Tb3Cu3Sb4 (I-43d) | DFT (r2SCAN) | vibrational Helmholtz free energy at 50 K: 22 meV per atom | vibrational Helmholtz free energy at 100 K: 17 meV per atom | vibrational Helmholtz free energy at 200 K: -7 meV per atom | vibrational Helmholtz free energy at 298 K: -43 meV per atom | vibrational Helmholtz free energy at 600 K: -197 meV per atom | vibrational Helmholtz free energy at 1000 K: -462 meV per atom
Cd1 Hg2 S1 Se2 (#36) | r2SCAN+rVV10 | vibrational Helmholtz free energy at 50 K: 20 meV per atom | vibrational Helmholtz free energy at 100 K: 11 meV per atom | vibrational Helmholtz free energy at 200 K: -21 meV per atom | vibrational Helmholtz free energy at 298 K: -64 meV per atom | vibrational Helmholtz free energy at 600 K: -239 meV per atom | vibrational Helmholtz free energy at 1000 K: -532 meV per atom
Cu3Nb2O8 (P-1) | DFT (r2SCAN) | vibrational Helmholtz free energy at 50 K: 66 meV per atom | vibrational Helmholtz free energy at 100 K: 64 meV per atom | vibrational Helmholtz free energy at 200 K: 53 meV per atom | vibrational Helmholtz free energy at 298 K: 35 meV per atom | vibrational Helmholtz free energy at 600 K: -56 meV per atom | vibrational Helmholtz free energy at 1000 K: -233 meV per atom
Co2 Mn1 S4 (#227) | DFT (r2SCAN) | vibrational Helmholtz free energy at 50 K: 50 meV per atom | vibrational Helmholtz free energy at 100 K: 48 meV per atom | vibrational Helmholtz free energy at 200 K: 38 meV per atom | vibrational Helmholtz free energy at 298 K: 19 meV per atom | vibrational Helmholtz free energy at 600 K: -79 meV per atom | vibrational Helmholtz free energy at 1000 K: -266 meV per atom
Ba1 Mn2 O3 (#71) | r2SCAN+U | vibrational Helmholtz free energy at 50 K: 46 meV per atom | vibrational Helmholtz free energy at 100 K: 44 meV per atom | vibrational Helmholtz free energy at 200 K: 31 meV per atom | vibrational Helmholtz free energy at 298 K: 8 meV per atom | vibrational Helmholtz free energy at 600 K: -101 meV per atom | vibrational Helmholtz free energy at 1000 K: -304 meV per atom
Ag1 Bi1 S4 Zr1 (#74) | DFT (r2SCAN) | vibrational Helmholtz free energy at 50 K: 31 meV per atom | vibrational Helmholtz free energy at 100 K: 26 meV per atom | vibrational Helmholtz free energy at 200 K: 5 meV per atom | vibrational Helmholtz free energy at 298 K: -27 meV per atom | vibrational Helmholtz free energy at 600 K: -167 meV per atom | vibrational Helmholtz free energy at 1000 K: -412 meV per atom